First-principles data

D022 TaAl3 [I4/mmm] by r2SCAN meta-GGA → mean CLTE (1000 K) 9.7 10⁻⁶/K, mean CLTE (1300 K) 9.8 10⁻⁶/K
ordered LiTa0.75Nb0.25O3 [R3] by r2SCAN meta-GGA → mean CLTE (200 K) 9.1 10⁻⁶/K, mean CLTE (300 K) 11.6 10⁻⁶/K, mean CLTE (400 K) 12.7 10⁻⁶/K, mean CLTE (500 K) 13.3 10⁻⁶/K, mean CLTE (700 K) 13.9 10⁻⁶/K, mean CLTE (1000 K) 14.2 10⁻⁶/K